Calculated properties

Task: estimate the MACE-MPA-0+D3(BJ) (machine-learned potential) result for In2GaAlAs3P (space group Cm).
Answer: V/N 24.9 Å^3/atom

Task: estimate the DFT-r2SCAN result for Ag2 Pd4 Pt3 (space group C2/m).
Answer: V/N 15.5 Å^3/atom

Q: What does DFT-r2SCAN give for Ga1 Sc1 Si1 (space group Cmcm)?
A: The V/N is 17.5 Å^3/atom.

Q: What does DFT-r2SCAN give for Ga2 Mg1 Sc3 (space group P-3m1)?
A: The V/N is 19.7 Å^3/atom.